Computed values

## Ta₅Ge₃B (P6₃/mcm, #193)
DFT-r2SCAN results
volume: 15 Å3/atom

## FeCoZnSi (P4/mmm, #123), 1/1 superlattice
PET-OMat-S (machine-learned potential) results
formation energy per atom: -0.3 eV per atom

## PdBi (P63/mmc)
PBEsol + spin-orbit coupling results
resistivity at 300 K with current parallel to a: 13 micro-ohm cm
c-axis resistivity at 300 K: 18 micro-ohm cm

## Mg₃MnN₄ (Pmn2₁, #31)
DFT-r2SCAN results
phonon cutoff frequency: 836 cm-1
average phonon frequency: 415 cm-1
θ_D (from mean phonon frequency): 796 K
largest frequency gap in the phonon band structure: 27 cm-1
ZPE: 77.1 meV/atom
specific heat at constant volume at 298 K: 0.773 J g⁻¹ K⁻¹

## Ag₂ZnSnTe₃S (Cm, #8)
the Bethe-Salpeter equation for an X-ray absorption spectrum (on r²SCAN's bands) results
σ_abs at the first S K-edge XAS peak (BSE): 0.12 Mb

## AlSiP (P3m1), O on P's site, site 1b at 1/3 2/3 0.09, in the growth that favours it most
r²SCAN with HSE06 band edges results
defect formation energy at the valence band maximum (q = +1): 1.40 eV
defect formation energy at the valence band maximum (q = 0): 2.58 eV
defect formation energy at the valence band maximum (q = -1): 4.31 eV

## CsAmCl6 (R-3m)
r²SCAN+rVV10 results
splitting between the top valence band and the next same-spin band: 0.02 eV

## Y₃Ni₃Ga₈ (C2/m, #12)
DFT-r2SCAN results
width of the energy range where the principal components of Re ε differ in sign: 0.00 eV
average interband contribution to Im(ε) in the 800–2500 nm range: 41

## Ca₂Ni₃RhAs₄ (P4̄m2, #115)
DFT-r2SCAN results
As 4p electron count per atom (filled states): 3.9
band center ε_4p − E_F of occupied As states: -4.15 eV

## DyPt₂In (P6₃/mmc, #194)
DFT-r2SCAN results
CIELAB lightness L*: 76
a* (CIELAB colour): 2
CIE b*: 5
CIELAB chroma C*: 5

## Pd3Pt4Zn (C2/m)
DFT-r2SCAN results
Im ε_inter at ħω = 0.5 eV: 129
Im ε_inter at ħω = 0.75 eV: 60
Im ε_inter at ħω = 1 eV: 42
Im ε_inter at ħω = 1.25 eV: 37
Im ε_inter at ħω = 1.5 eV: 28
Im ε_inter at ħω = 2 eV: 19

## CsFe(HPO₄)F₂ (C222₁, #20)
r²SCAN+U results
net spin moment: 0.0 Bohr magnetons per atom